Calculated properties

Within r²SCAN+rVV10, Ca2Pd3Cu intermetallic [R-3m, No. 166] is found to have a net magnetic moment of 0.00 μB per formula unit. Within r2SCAN, RbSr2BiO5 (rubidium strontium bismuth oxide) [Immm, No. 71] is found to have a magnetic moment of 0.00 μB/formula unit. Within optB88-vdW+U+SOC, PrNiO3 (praseodymium nickel oxide) [R-3c, No. 167] is found to have a magnetic moment of 2.39 μB/formula unit. Within HSE06, CaVNiAs2 (calcium vanadium nickel arsenide) [I-4m2, No. 119] (remark: other calculations of this phase find no net moment) is found to have a net moment of 1.26 μB/formula unit. Within r2SCAN, CuMgS2O8 [P2_1/c, No. 14] is found to have a total spin moment of 0.00 μB/formula unit. palmierite-type barium phosphate was studied in r2SCAN, where its net moment equals 0.00 μB per formula unit. GdCuO3 (gadolinium copper oxide) [R-3c, No. 167] was studied in PBEsol+U (remark: other calculations of this phase find no net moment), where its total spin moment equals 6.99 μB/formula unit. ThWSi2 (thorium tungsten silicide) [Pnma, No. 62] was studied in r2SCAN, where its net magnetic moment equals 0.00 μB/formula unit. FeCuOSe [P3m1, No. 156] was studied in PBE (remark: not the ground state), where its magnetic moment equals 4.31 μB/formula unit. Ti3SBr6Cl [P3m1, No. 156] was studied in r²SCAN+U+rVV10, where its magnetic moment per formula unit equals 0.00 μB. CaEuC2O6 [P2_1/m, No. 11] was studied in r2SCAN (remark: the magnetic order is undecided), where its net moment per formula unit equals 7.0 μB. NaYPb intermetallic [F-43m, No. 216] was studied in r2SCAN, where its magnetic moment equals 0.00 μB per formula unit. ScCuEuSe2S [Cmcm, No. 63] was studied in r2SCAN, where its total spin moment equals 7.00 μB per formula unit. Within PBE, CdLi2SiO4 [Pmn2_1, No. 31] is found to have a magnetic moment per formula unit of 0.00 μB. Within r2SCAN, Au3TlBi2 [P-6m2] is found to have a net magnetic moment per formula unit of 0.00 μB. Nb5Se2 (niobium selenide) [I4/mmm, No. 139] was studied in r²SCAN+rVV10, where its total magnetic moment per formula unit equals 0.00 μB. SnGe17As2 [I-4, No. 82] was studied in r²SCAN+rVV10, where its net moment equals 0.00 μB/formula unit. CdI (cadmium iodide) [P6_3/mmc, No. 194] was studied in r²SCAN+rVV10, where its magnetic moment per formula unit equals 0.00 μB. Ti2B2O7 [C2/m, No. 12] was studied in r2SCAN, where its net magnetic moment equals 0.00 μB/formula unit. Within optPBE-vdW, Fe4Pt5Ni [P4/mmm] is found to have a total spin moment of 13.88 μB/formula unit. Within PBE+U, Mn4Li12SO11 [Amm2, No. 38] (remark: not the ground state) is found to have a net moment of 16.00 μB/formula unit. Sr2CaPbSe4 [P4/mmm] was studied in r²SCAN+rVV10, where its net magnetic moment equals 0.00 μB per formula unit. YSi2 [P6/mmm] was studied in r²SCAN+rVV10, where its magnetic moment equals 0.00 μB per formula unit. FeIr3 [I4/mmm] was studied in TM, where its net magnetic moment equals 3.12 μB/formula unit. Within PBEsol, Dy5Lu3Ir2In2 [F-43m] (remark: 4f moments left out) is found to have a magnetic moment of 0.00 μB per formula unit. chalcopyrite FeAgSe2 [I-42d, No. 122] was studied in vdW-DF-cx (remark: in its own antiferromagnetic order), where its total spin moment equals 0.00 μB per formula unit. PbAs2O6 [P-31m, No. 162] was studied in r2SCAN, where its magnetic moment equals 0.00 μB per formula unit. Within r2SCAN, Ti2RuH2 [I4/mmm] is found to have a net magnetic moment per formula unit of 0.00 μB. CsVSe2 [C2/c] was studied in PBEsol, where its total magnetic moment per formula unit equals 0.39 μB. Within r2SCAN, Fe7NiN2 (iron nickel nitride) [Fm-3m, No. 225] is found to have a net magnetic moment of 19.52 μB per formula unit. Within r2SCAN, Zr2SiSb3 [P2_1/m, No. 11] is found to have a magnetic moment of 0.00 μB/formula unit. Within PBEsol, Ta2VMnCo2 intermetallic [C2/m, No. 12] (remark: another spin order may be lower) is found to have a net moment per formula unit of 0.92 μB.